Calculated properties

crystal	functional	remark	result
BaTe3(001)/AgAlS2(101) stack	r2SCAN+rVV10 with HSE06 band edges	-	band offset VBM(BaTe3) − VBM(AgAlS2) 0.528 eV; band offset CBM(BaTe3) − CBM(AgAlS2) -1.28 eV
cubic CdSe(100)/CuInTe2(001) stack, coincidence cell 2	r2SCAN+rVV10 with HSE06 band edges	not checked against measurements	band offset VBM(CdSe) − VBM(CuInTe2) -1.09 eV; band offset CBM(CdSe) − CBM(CuInTe2) -0.53 eV
Fm-3m LiBr(110) on P63/mmc BaAgSb(0001)	r2SCAN+rVV10 with HSE06 band edges	-	band offset VBM(LiBr) − VBM(BaAgSb) -5.84 eV; band offset CBM(LiBr) − CBM(BaAgSb) -0.0644 eV
P-4m2 InGaAs2(100) [zincblende (110)] on F-43m TiPtSn(100)	r2SCAN+rVV10 with HSE06 band edges	-	band offset VBM(InGaAs2) − VBM(TiPtSn) 0.19 eV; band offset CBM(InGaAs2) − CBM(TiPtSn) -0.46 eV
MgGeP2(001)/BeTe(100) stack, coincidence cell 2	DFT-HSE06	not checked against measurements	band offset VBM(MgGeP2) − VBM(BeTe) -0.81 eV; band offset CBM(MgGeP2) − CBM(BeTe) -1.11 eV
Fm-3m Li2Te(110) on Fm-3m Li2S(110), fit 4	r2SCAN+rVV10 with HSE06 band edges	-	band offset VBM(Li2Te) − VBM(Li2S) 0.902 eV; band offset CBM(Li2Te) − CBM(Li2S) -0.503 eV
InOF(101)/rhombohedral GeTe(11-20) stack	r2SCAN+rVV10 with HSE06 band edges	-	band offset VBM(InOF) − VBM(GeTe) -3.43 eV; band offset CBM(InOF) − CBM(GeTe) -0.991 eV
SrHfO3(010)/PbS(100) stack	r2SCAN+rVV10 with HSE06 band edges	-	band offset VBM(SrHfO3) − VBM(PbS) -2.70 eV; band offset CBM(SrHfO3) − CBM(PbS) 2.60 eV
ZnGeAs2(110)/ZnGeP2(110) stack	r2SCAN+rVV10 with dielectric-dependent hybrid r2SCAN band edges	not checked against measurements	band offset VBM(ZnGeAs2) − VBM(ZnGeP2) 0.47 eV; band offset CBM(ZnGeAs2) − CBM(ZnGeP2) -0.43 eV
R-3m RbLuO2(10-11) on I-42d AgAlSe2(110)	r2SCAN+rVV10 with HSE06 band edges	-	band offset VBM(RbLuO2) − VBM(AgAlSe2) -1.13 eV; band offset CBM(RbLuO2) − CBM(AgAlSe2) 1.73 eV
P42/nmc HfO2(100) on R-3 MgPdF6(01-12)	r2SCAN+rVV10 with HSE06 band edges	-	band offset VBM(HfO2) − VBM(MgPdF6) 2.54 eV; band offset CBM(HfO2) − CBM(MgPdF6) 4.61 eV
ZnSe(110)/AlGaAs2(112) [zincblende (110)] stack, coincidence cell 2	r2SCAN+rVV10 with HSE06 band edges	not checked against measurements	band offset VBM(ZnSe) − VBM(AlGaAs2) -0.74 eV; band offset CBM(ZnSe) − CBM(AlGaAs2) -0.15 eV
AlP(110)/NdGaO3(001) stack, coincidence cell 2	r2SCAN+rVV10 with HSE06 band edges	4f levels left out	band offset VBM(AlP) − VBM(NdGaO3) 3.12 eV; band offset CBM(AlP) − CBM(NdGaO3) -0.294 eV
I4/mmm SrO2(001) on P63mc CdSe(10-10)	r2SCAN+rVV10 with HSE06 band edges	-	band offset VBM(SrO2) − VBM(CdSe) -0.99 eV; band offset CBM(SrO2) − CBM(CdSe) 2.26 eV
polar orthorhombic ZrO2(100)/SrCO3(101) stack	r2SCAN+rVV10 with HSE06 band edges	-	band offset VBM(ZrO2) − VBM(SrCO3) 0.38 eV; band offset CBM(ZrO2) − CBM(SrCO3) -0.53 eV
P4/nmm LaOBr(001) on Pm-3m BaSnO3(100)	r2SCAN+rVV10 with HSE06 band edges	-	band offset VBM(LaOBr) − VBM(BaSnO3) -1.86 eV; band offset CBM(LaOBr) − CBM(BaSnO3) 0.580 eV
F-43m GaAs(110) on Pn-3m SiC2N4(110)	r2SCAN+rVV10 with HSE06 band edges	-	band offset VBM(GaAs) − VBM(SiC2N4) 2.76 eV; band offset CBM(GaAs) − CBM(SiC2N4) -1.49 eV
NbRuSb(110)/Cu3VS4(110) stack	r2SCAN+rVV10 with HSE06 band edges	-	band offset VBM(NbRuSb) − VBM(Cu3VS4) 0.808 eV; band offset CBM(NbRuSb) − CBM(Cu3VS4) -0.201 eV
AgGaSe2(103)/AgGaS2(103) stack	r2SCAN+rVV10	not checked against measurements	band offset VBM(AgGaSe2) − VBM(AgGaS2) 0.38 eV; band offset CBM(AgGaSe2) − CBM(AgGaS2) -0.38 eV
cubic CdS(110)/Sr3BiN(110) stack	r2SCAN+rVV10 with HSE06 band edges	-	band offset VBM(CdS) − VBM(Sr3BiN) -2.03 eV; band offset CBM(CdS) − CBM(Sr3BiN) -0.64 eV
Sr3Ti2O7(001)/InSbS3(001) stack	r2SCAN+rVV10 with HSE06 band edges	-	band offset VBM(Sr3Ti2O7) − VBM(InSbS3) 1.24 eV; band offset CBM(Sr3Ti2O7) − CBM(InSbS3) 2.54 eV
CuAlS2(110)/Cu2ZnSnS4(100) stack	r2SCAN+rVV10 with HSE06 band edges	-	band offset VBM(CuAlS2) − VBM(Cu2ZnSnS4) -0.263 eV; band offset CBM(CuAlS2) − CBM(Cu2ZnSnS4) 1.54 eV
SrF2(111)/Ge2Sb2Te5(0001) stack	r2SCAN+rVV10 with HSE06 band edges	-	band offset VBM(SrF2) − VBM(Ge2Sb2Te5) -4.42 eV; band offset CBM(SrF2) − CBM(Ge2Sb2Te5) 4.32 eV
rhombohedral LaAlO3(10-14)/La2Zr2O7(110) stack	r2SCAN+rVV10 with HSE06 band edges	-	band offset VBM(LaAlO3) − VBM(La2Zr2O7) -0.0388 eV; band offset CBM(LaAlO3) − CBM(La2Zr2O7) -0.342 eV